First-principles data

formula  symmetry  functional  remark  mixing energy relative to Si and C in the Fd-3m structure [meV/atom]
SiC7  P-43m, #215  revTPSS  doubtful: it includes the strain energy of another functional's geometry  397.4